| formula | space group | functional | remark | r²SCAN barrier height ΔE‡ for dissociating adsorbed NH<sub>3</sub> [eV] | TS energy for NH<sub>3</sub> bond scission calculated with the r2SCAN meta-GGA [eV] | r2SCAN energy of NH<sub>3</sub> fragments coadsorbed on neighboring sites [eV] |
|---|---|---|---|---|---|---|
| (112)-oriented Co<sub>2</sub>LaAsN surface | Cmcm | r2SCAN | on (112), nearest to La and N | 0.79 | -0.04 | -0.33 |